DFT results

YSc3O6 (space group P21/m, #11), interstitial Na atom
functional: a hydrogen-like model (on r2SCAN's band mass)
remark: a hydrogen-like estimate
defect donor level below the conduction band edge: 0.04 eV
distance of the deepest charge transition level from the closer band edge: 0.04 eV

MoRh2Cu (space group I4/mmm, #139)
functional: PBEsol
remark: without LO-TO splitting
maximum zone-center phonon frequency (no LO-TO splitting): 223 1/cm